Task: estimate the r2SCAN+rVV10 result for C12H10N2O4SZn in C2/c.
Answer: exfoliation energy without relaxing the layer 59.0 meV/Å², layer spacing in the crystal 7.62 Å and shortest contact between layers 2.08 Å